compound & symmetry & method & rigidity modulus [GPa] & tensile modulus [GPa] & Poisson's ratio & density [g cm⁻³] & K [GPa] & universal anisotropy index A^U \\
\hline
TlCrS$_2$ & R3m, rhombohedral & r²SCAN & 32.0 & 82.4 & 0.29 & 6.42 & 64.0 & 0.31 \\